Computed values

Crystal, Space group, Theory, Result
CsCl-type IrGa, -, r²SCAN, conventional cell volume (2 atoms) 27.79 Å³; volume per atom 13.89 Å³
W3MoS5Se3, Pm, GFN1-xTB (tight binding), conventional cell volume 213.3 Å³; number of formula units Z 1
ZrAu2Cd, Fm-3m, r²SCAN, conventional cell volume (Z = 4) 304.3 Å³; volume per atom 19.02 Å³
NbVS3, P-1, r2SCAN+rVV10, conventional cell volume (Z = 4) 353.6 Å³
C3Si5, Cm, GFN1-xTB (tight binding), conventional cell volume 218.2 Å³; number of atoms in the cell 16
TiP2O7, P21, r²SCAN, conventional cell volume (Z = 2) 262.0 Å³; volume per atom 13.10 Å³
Hf2ZrS3Se3, P3m1, PET-MAD-S 1.6+D3(BJ) (machine-learned potential), conventional cell volume 215.1 Å³; number of formula units Z 1
CdGeNAs, P3m1, r²SCAN, conventional cell volume 77.74 Å³; number of atoms in the cell 4
Zr4Ta4TeSe3, I4mm, r2SCAN+D3(BJ), conventional cell volume 499.2 Å³; number of formula units Z 2
ordered Sn0.75Ge0.25S, R3, r2SCANh, conventional cell volume (hexagonal axes) 4779 Å³; number of atoms in the cell 192
Ag2HfS2Se, C2/m, GGA-PBEsol, conventional cell volume (Z = 4) 519.4 Å³; volume per atom 21.64 Å³
VRuCoGa, F-43m, GGA-PBEsol, conventional cell volume (Z = 4) 198.3 Å³; volume per atom 12.40 Å³